{"formula": "HfZrTiS6", "sg": "P3m1", "xc": "PET-OMat-S+D3(BJ) (machine-learned potential)", "unit cell volume (Z = 1) [Å³]": 185.0}
{"formula": "Ge4SeTe3", "sg": "Pmc2_1", "xc": "rev-vdW-DF2", "unit cell volume [Å³]": 423.5, "number of formula units Z": 2}
{"formula": "AlScCu2O4", "sg": "C2/m", "xc": "SevenNet-0+D3(BJ) (machine-learned potential)", "unit cell volume (Z = 2) [Å³]": 181.6}
{"formula": "LaIr2Sn2", "sg": "P21/m", "xc": "r2SCAN", "unit cell volume (10 atoms) [Å³]": 222.7}
{"formula": "TiSnPb2O6", "sg": "Pmm2", "xc": "PBE", "unit cell volume [Å³]": 148.8, "number of atoms in the cell": 10, "volume per atom [Å³]": 14.88}
{"formula": "CoVSi2", "sg": "P4/mmm", "xc": "PBE", "unit cell volume [Å³]": 47.24, "number of formula units Z": 1}
{"formula": "ZnTiSc2C", "sg": "P4/mmm", "xc": "MACE-MPA-0 (machine-learned potential)", "unit cell volume [Å³]": 83.77, "number of formula units Z": 1, "volume per atom [Å³]": 16.75}
{"formula": "K3Sb4O13B", "sg": "P-1", "xc": "r2SCAN", "unit cell volume [Å³]": 602.7, "number of atoms in the cell": 42}
{"formula": "ordered Mg0.5Zn0.5O", "sg": "I4_1/amd", "xc": "optB88-vdW", "unit cell volume (16 atoms) [Å³]": 157.0}
{"formula": "C30H28N2S16", "sg": "P-1", "xc": "r2SCAN+rVV10", "unit cell volume [Å³]": 921.1, "number of atoms in the cell": 76}
{"formula": "Pb4STe3", "sg": "P4/mmm", "xc": "r2SCAN", "unit cell volume [Å³]": 264.1, "number of formula units Z": 1, "volume per atom [Å³]": 33.02}
{"formula": "Al2Zn2MgLa", "sg": "P-3m1", "xc": "MACE-MPA-0 (machine-learned potential)", "unit cell volume [Å³]": 124.7, "number of atoms in the cell": 6}
{"formula": "C9H13NO3S2", "sg": "Pmn21", "xc": "r2SCAN+rVV10", "unit cell volume [Å³]": 513.5, "number of atoms in the cell": 56}
{"formula": "NaCl-type LaS", "xc": "PET-MAD-S 1.6 (machine-learned potential)", "unit cell volume (Z = 4) [Å³]": 204.8, "volume per atom [Å³]": 25.60}
{"formula": "MoTaTi2Si4", "sg": "Pmm2", "xc": "r2SCAN", "unit cell volume [Å³]": 120.3, "number of formula units Z": 1}
{"formula": "ScBiSb2S6", "sg": "R3m", "xc": "r2SCAN+D3(BJ)", "unit cell volume (hexagonal axes) [Å³]": 718.9, "number of formula units Z": 3}